{"compound": "monoclinic B₂BeCaO₅", "space_group": "No. 14", "system": "conduction-band electrons", "method": "r2SCAN + SOC", "highest power factor over relaxation time (300 K) [×10¹⁰ W/(m K² s)]": 3.5, "highest power factor over relaxation time (600 K) [×10¹⁰ W/(m K² s)]": 11, "highest power factor over relaxation time (900 K) [×10¹⁰ W/(m K² s)]": 22}